| compound | symmetry | method | remark | result |
|---|---|---|---|---|
| NbRhCo2Ni2 | Imm2 | PET-OMat-S (machine-learned potential) | - | volume of the unit cell 148.5 Å³; number of atoms in the cell 12; volume per atom 12.38 Å³ |
| CdI2-type SiS2 | P-3m1 | r2SCAN+D3(BJ) | - | volume of the unit cell (Z = 1) 54.33 Å³; volume per atom 18.11 Å³ |
| RuO3 | R-3c | r2SCAN+rVV10 | - | unit cell volume (hexagonal axes) 256.8 Å³; number of formula units Z 6; volume per atom 10.70 Å³ |
| Zn2SnGeAs4 | Ama2 | PET-OMat-S (machine-learned potential) | - | conventional cell volume (32 atoms) 801.9 Å³ |
| Zr6Ge2B | P-62m | r²SCAN | - | unit cell volume (Z = 1) 171.8 Å³ |
| InN | F-43m | r2SCANh | - | unit-cell volume (Z = 4) 123.9 Å³ |
| In2SeS | P-6m2 | r2SCAN+D3(BJ) | - | unit cell volume 224.4 Å³; number of formula units Z 2 |
| KMgZn3AsO3 | Amm2 | WC | - | conventional cell volume 299.8 Å³; number of formula units Z 2 |
| Cs2Ag3ZrF12 | R-3m | r²SCAN | - | volume of the conventional unit cell (hexagonal axes, Z = 3) 1044 Å³ |
| Ba4Zn2AgAl | Pmm2 | PBEsol | - | unit cell volume (Z = 1) 271.1 Å³ |
| CaMgC | Pnma | r2SCAN+rVV10 | - | cell volume (12 atoms) 182.9 Å³ |
| AuCd | Pnma | MACE-MPA-0 (machine-learned potential) | - | cell volume V (Z = 4) 155.0 Å³; volume per atom 19.37 Å³ |
| Cu4Zn5 | I4/mmm | SevenNet-l3i5 (machine-learned potential) | doubtful: it relaxed to a cell whose proportions differ from the given one's by over 8% | volume of the conventional unit cell 237.0 Å³; number of atoms in the cell 18 |
| BaGa4C5 | Pm | r2SCAN+rVV10 | - | conventional cell volume 1260 Å³; number of formula units Z 8 |
| Ba2Nb5O9 | P4/mmm | r²SCAN | - | unit cell volume 213.9 Å³; number of atoms in the cell 16 |
| BiSbSeTe2 | R3m | PBE+D3(BJ) | - | unit cell volume (hexagonal axes) 456.0 Å³; number of formula units Z 3 |
| Sc3FeO | Pm-3m | r2SCAN+rVV10 | - | cell volume V (Z = 1) 81.71 Å³ |
| Ca2Mn3As2O2 | I-4m2 | HSE06 | - | cell volume (18 atoms) 305.0 Å³; volume per atom 16.95 Å³ |
| ZnP2 | Pna2_1 | HSEsol+SOC | - | unit cell volume (12 atoms) 233.0 Å³ |
| LiMg2AlO4 | Cmmm | r²SCAN | - | unit-cell volume (Z = 2) 139.2 Å³ |
| Mn3Si | R-3m | PET-OMat-S (machine-learned potential) | - | unit-cell volume (hexagonal axes) 139.9 Å³; number of formula units Z 3 |
| YGa2Cu3O6 | C2/m | r²SCAN | - | cell volume V (24 atoms) 294.8 Å³; volume per atom 12.28 Å³ |
| Sc5AgSe8 | F-43m | r²SCAN | - | unit cell volume 1423 Å³; number of formula units Z 4; volume per atom 25.40 Å³ |
| elpasolite Cs2NaScF6 | Fm-3m | r²SCAN | - | volume of the conventional unit cell 685.6 Å³; number of formula units Z 4; volume per atom 17.14 Å³ |
| Tl5Br4I | C2/m | PET-OMat-S (machine-learned potential) | - | conventional cell volume 800.1 Å³; number of formula units Z 2 |
| AuIn4 | Ccce | r²SCAN | - | conventional cell volume 498.5 Å³; number of formula units Z 4 |
| NbCo3C4 | Pm-3m | HSE06 | - | volume of the conventional unit cell (8 atoms) 70.66 Å³ |
| PtSi | Pm-3m | PBE | - | unit cell volume (2 atoms) 29.28 Å³; volume per atom 14.64 Å³ |
| AgFe3O6 | P6_3/mcm | r2SCAN+U | - | cell volume 264.2 Å³; number of atoms in the cell 20 |
| Zr3Cu2NiGa3 | P-62m | PBEsol | - | cell volume (9 atoms) 140.7 Å³ |
| ZnSc2Te5 | P3m1 | PBEsol | - | cell volume V (Z = 1) 229.5 Å³; volume per atom 28.69 Å³ |
| PbGe4S3Te2 | I4mm | r²SCAN | - | unit cell volume 504.5 Å³; number of atoms in the cell 20; volume per atom 25.23 Å³ |